Calculated properties

## Mg3ZnO4 in P-43m
r2SCAN meta-GGA results
field gradient's asymmetry (O): 0.00
quadrupole coupling size (O): 2.28 MHz
highest NQR line (O): 0.685 MHz

## sulvanite VCu3S4 in #215
r2SCAN meta-GGA results
field gradient's asymmetry (S): 0.00
quadrupole coupling size (S): 3.77 MHz
highest NQR line (S): 1.88 MHz

## Ir2YbSi2 in #139
r2SCAN meta-GGA results
field gradient's asymmetry (Si): 0.00

## Al2CuS4 in #121
r2SCAN meta-GGA results
field gradient's asymmetry (S): 0.18
quadrupole coupling size (S): 7.84 MHz
highest NQR line (S): 3.94 MHz

## HfZrAu4 in P4/mmm
r2SCAN meta-GGA results
field gradient's asymmetry (Hf): 0.00
field gradient's asymmetry (Zr): 0.00

## Ir5HfSc4 in #123
r2SCAN meta-GGA results
field gradient's asymmetry (Hf): 0.00

## Sc4Au3LaO12 in #204
r2SCAN meta-GGA results
field gradient's asymmetry (O): 0.11
quadrupole coupling size (O): 7.31 MHz
highest NQR line (O): 2.19 MHz

## CaBa4B3N6 in #229
r2SCAN meta-GGA results
field gradient's asymmetry (B): 0.00
quadrupole coupling size (B): 3.20 MHz
highest NQR line (B): 1.60 MHz
field gradient Vzz (N): 0.16 ×10²¹ V/m²
field gradient's asymmetry (N): 0.00
quadrupole coupling size (N): 0.078 MHz

## ZnCaGe in #194
r2SCAN meta-GGA results
field gradient's asymmetry (Ge): 0.00
quadrupole coupling size (Ge): 4.49 MHz
highest NQR line (Ge): 0.749 MHz

## NpRhIr2B2 in Cmmm
r2SCAN meta-GGA results
field gradient's asymmetry (B): 0.59

## AlPt5Hf in #123
r2SCAN meta-GGA results
field gradient's asymmetry (Hf): 0.00
field gradient Vzz (Al): 0.20 ×10²¹ V/m²
field gradient's asymmetry (Al): 0.00